Computed values

Calculations on HfN2W (P-6) (+1.6% biaxial strain in the (10-10) plane, other dimensions held) with DFT-PBEsol yield a density of states N(E) averaged over approximately EF ± 0.4 eV of 0.177 states/eV per atom, a strain energy per atom of 12.78 meV atom⁻¹ and an average in-plane stress (tensile positive) of 11.08 GPa. Calculations on CoNi3O8Sr (R-3m) with DFT-HSE06 yield a density of states N(E) averaged over approximately EF ± 0.4 eV of 0.200 states/eV per atom, a spin polarisation of the electronic states near the Fermi level of 100 % and a maximum site-projected spin moment of 0.456 Bohr magnetons. Calculations on a neutral Al monovacancy (next to 6 Al and 6 Ti) in Al2N2TaTi3 (P3m1) (32-atom cell) with DFT-PBEsol yield a density of states N(E) averaged over approximately EF ± 0.4 eV of 0.541 states/eV per atom. With DFT-PBEsol, we obtain for H9Li2MgNi3 (P-3m1) (-1.5% biaxial strain in the (0001) plane) a density of states N(E) averaged over approximately EF ± 0.4 eV of 0.132 states/eV per atom, a strain energy per atom of 1.937 meV atom⁻¹ and an average in-plane stress (tensile positive) of -2.839 GPa. Calculations on Sc2IrAl (Fm-3m) with HSE12s yield a density of states N(E) averaged over approximately EF ± 0.4 eV of 0.279 states/eV per atom. Calculations on Cd substituting for Ga in NbPt9Ga2 (P4/mmm) (1 in 4) with DFT-PBEsol yield a density of states N(E) averaged over approximately EF ± 0.4 eV of 0.486 states/eV per atom. Calculations on neutral antisite Zn on the Sn sublattice (site 1 of 3) in AgCa2Sn4Zn3 (P-4m2) (30-atom cell) with v2-sregTM yield a density of states N(E) averaged over approximately EF ± 0.4 eV of 0.294 states/eV per atom. With DFT (LDA), we obtain for Cu2CoGaSe4 (Fmm2) (spins up-up-down) a density of states N(E) averaged over approximately EF ± 0.4 eV of 0.595 states/eV per atom, a spin polarisation of the electronic states near the Fermi level of -4.61 %, a maximum site-projected spin moment of 1.460 Bohr magnetons and an energy referenced to the solution from a parallel initial spin alignment of -16.29 meV per Co atom.